Simulation summary

| formula | symmetry | theory | remark | result |
|---|---|---|---|---|
| KRbAgAlF6 | F-43m, cubic | PBEsol | - | unit cell volume 597.7 Å³; number of atoms in the cell 40 |
| Mn14Ni8Si7 | Fm-3m, cubic | r2SCAN+rVV10 | - | unit cell volume 1447 Å³; number of atoms in the cell 116 |
| HfZrSi2C4 | P3m1, trigonal | PET-OMAD-S (machine-learned potential) | - | unit cell volume 104.9 Å³; number of atoms in the cell 8; volume per atom 13.11 Å³ |
| MgZn4O5 | Immm, orthorhombic | r2SCAN | - | unit cell volume 193.6 Å³; number of formula units Z 2 |
| CaPd2Ge2 | I4/mmm, tetragonal | r2SCAN | - | unit cell volume (10 atoms) 187.7 Å³ |
| RuS2Br6 | C2/c | r2SCAN+rVV10 | - | unit cell volume 1051 Å³; number of formula units Z 4 |
| TiCo4Au | F-43m, cubic | r2SCAN | doubtful | unit cell volume (Z = 4) 304.5 Å³; volume per atom 12.69 Å³ |
| SrCaTeO5 | Cm, monoclinic | PBEsol | - | unit cell volume 252.2 Å³; number of atoms in the cell 16 |
| Al3BN4 | Pmn21, orthorhombic | r2SCAN | - | unit cell volume (Z = 2) 146.6 Å³ |
| sodium azide (NaN3) | R-3m, rhombohedral | LDA | - | unit cell volume (hexagonal axes, 12 atoms) 158.5 Å³ |
| C14H12O8S4 | P-1 | r2SCAN+D3(BJ) | - | unit cell volume 420.5 Å³; number of atoms in the cell 38 |
| barium hexafluoronickelate(IV) (BaNiF6) | R-3m, rhombohedral | vdW-DF3-opt2 | - | unit cell volume (hexagonal axes) 324.0 Å³; number of formula units Z 3 |
| K3(NO2)2I | C2/m, monoclinic | r2SCAN | - | unit cell volume (20 atoms) 471.6 Å³; volume per atom 23.58 Å³ |
| SrCo2Cr2O8 | R-3, rhombohedral | PBE+U | - | unit cell volume (hexagonal axes, 39 atoms) 477.8 Å³ |
| GaY2N3 | P3m1, trigonal | r2SCAN | - | unit cell volume (12 atoms) 191.4 Å³ |
| V6AuSi | Pm-3, cubic | r2SCAN | - | unit cell volume 108.4 Å³; number of formula units Z 1 |